When Pr2NiO4 in I4/mmm, no. 139 is calculated with r2SCAN, the mean spins with what they induce (Ni) is 1.8 μB.
When Y4ZnGa3 in Imm2, no. 44 is calculated with r2SCAN, the electrons per atom (filled shells, Ga 4p) is 2.6 and the band centre from the Fermi level (filled shells, Ga 4p) is -1.79 eV.
When ZnCd2Te3 in Cmc2_1, no. 36 is calculated with r2SCAN, the volume is 33 Å³ per atom.
We ran r2SCAN+rVV10 with HSE06 band edges on I4/mcm V5Si3(100) on I4/mmm Ca4As2O(001) (remark: this method failed a lab check: a barrier's change between two metals on one substrate) and found that its electron barrier is 0.202 eV and its hole barrier is 1.66 eV.
When La3Rh3Sn in Cmcm, no. 63 is calculated with r2SCAN, the formation energy is -0.8 eV per atom.
We ran SOGGA on Fe4CoBi4 in I4/m, no. 87 (remark: doubtful: it includes the strain energy of another functional's geometry) and found that its formation energy is 0.2 eV per atom.
When Zr2MoAl in P4/mmm, no. 123 is calculated with r2SCAN, the shear modulus is 50.9 GPa, the Young's modulus is 135 GPa, the Poisson ratio is 0.32, the density is 6.64 g/cm³, the hydrostatic bulk modulus is 127 GPa and the universal anisotropy index is 0.15.
When Ta3Te5 in C2/m is calculated with r2SCAN+rVV10, the volume is 26 Å³ per atom.
When Ti2Mn2IrPtAl2 in P-4m2 is calculated with r2SCAN, the states at Fermi level with spin-orbit coupling is 0.38 per eV per atom and the cohesive energy with spin-orbit coupling is 5.04 eV/atom.
We ran r2SCAN+rVV10 on Au2S in Cmce, no. 64 (without spin polarization) and found that its density is 10.15 g/cm³ and its cohesive energy is 3.60 eV/atom. Measurements on Au2S (cubic, Pn-3m) find a density of 11 g/cm³ (298 K).
When Sr2BiFeO6 in Fm-3m, no. 225 is calculated with r2SCAN+U, the gap slope with pressure is 25.9 meV/GPa, the computed gap slope with log volume is -3.85 eV, the computed least direct gap slope with log volume is -3.85 eV, the log moment slope with log volume is 0.02 and the hydrostatic bulk modulus is 149 GPa.
When Co6NiPd in C2/m, no. 12 is calculated with r2SCAN, the magnetisation is 1.58 T and the spin polarisation at Fermi level is -58 %.